First-principles data

At the PBEsol, harmonic, at constant volume level, HP1-silicon(IV) sulfide (SiS2) shows an isochoric heat capacity at T = 298 K from harmonic lattice dynamics (DFT-PBEsol) of 61.2 J/(mol K). As measured, SiS2 (Ibam) has a heat capacity of 77.5 J/(mol K) (298 K).
According to PBEsol, harmonic, at constant volume, CaGa in Cmcm has an isochoric heat capacity at T = 298 K from harmonic lattice dynamics (DFT-PBEsol) of 48.0 J/(mol K).
At the PBEsol, harmonic, at constant volume level, Ta$_{2}$ReTc in Fm$\bar{3}$m shows an isochoric heat capacity at T = 298 K from harmonic lattice dynamics (DFT-PBEsol) of 94.0 J/(mol K).
At the PBEsol, harmonic, at constant volume level, Li$_{3}$Mo$_{2}$N$_{4}$ in R$\bar{3}$m shows an isochoric heat capacity at T = 298 K from harmonic lattice dynamics (DFT-PBEsol) of 151.2 J/(mol K).